Task: estimate the r2SCAN meta-GGA result for orthorhombic NaCN2H (monosodium cyanamide) (No. 57) (face: (0 1 0)).
Answer: mean surface energy of the equilibrium shape 0.29 J/m², flatness of the equilibrium shape 1.02, elongation of the equilibrium shape 1.67, sphericity of the equilibrium shape 0.906, formation energy of a 5 nm particle -0.321 eV per atom and share of the equilibrium shape on {010} 0.0 %

Task: estimate the r2SCAN meta-GGA result for CaLa2O2 (I4/mmm).
Answer: mean surface energy of the equilibrium shape 0.49 J/m², flatness of the equilibrium shape 1.31, elongation of the equilibrium shape 1, sphericity of the equilibrium shape 0.88 and formation energy of a 5 nm particle -2.302 eV per atom

Q: What does r2SCAN meta-GGA give for orthorhombic intermetallic Sc5In2Pb2 (No. 64)?
A: The mean surface energy of the equilibrium shape is 1.08 J/m², the share of the equilibrium shape on its main form of face is 25 %, the flatness of the equilibrium shape is 1.06, the elongation of the equilibrium shape is 1.03, the sphericity of the equilibrium shape is 0.96 and the formation energy of a 5 nm particle is -0.318 eV per atom.

Q: What does r2SCAN meta-GGA give for monoclinic potassium calcium tantalum oxide KCa2Ta3O10 (No. 14)?
A: The mean surface energy of the equilibrium shape is 0.54 J/m², the share of the equilibrium shape on its main form of face is 68 %, the flatness of the equilibrium shape is 3.94, the elongation of the equilibrium shape is 1.02, the sphericity of the equilibrium shape is 0.65 and the formation energy of a 5 nm particle is -3.092 eV per atom.